DFT results

formula	space group	system	method	remark	result
monoclinic K2FeF6	C2/m, monoclinic	-	HSE06 hybrid DFT	-	calculated band gap 2.19 eV
tetragonal Cu3Ag4	I4mm, tetragonal	-	r2SCAN meta-GGA	-	formation energy 0.08 eV per atom
tetragonal MgIn2SnAs4	I-42m, tetragonal	vacant indium site, in the growth that favours it most	r2SCAN+rVV10 with HSE06 band edges	further charges may be stable	formation energy with Fermi level in mid gap 2.16 eV
CsNiCr2O8	P-1	-	r2SCAN+U shifted to the HSE06 gap	-	refractive index at 589 nm (at 35° from c) 2.17; refractive index at 589 nm (at 48° from b) 2.44; refractive index at 589 nm (at 6° from a) 2.75
tetragonal Hf2TiRh9	P4/mmm, tetragonal	-	r2SCAN meta-GGA	-	volume 14.7 Å³ per atom
monoclinic NaCuRhCl6	C2/c, monoclinic	-	r2SCAN+U	-	magnetic moment 0.00 μB per atom
amorphous arsenic-tellurium (16 at.% As and 84 at.% Te)	-	-	r2SCAN with HSE06's shift	-	refractive index at 1550 nm 4.672
monoclinic GeTa2O6	C2/c, monoclinic	-	r2SCANh	-	calculated band gap 3.32 eV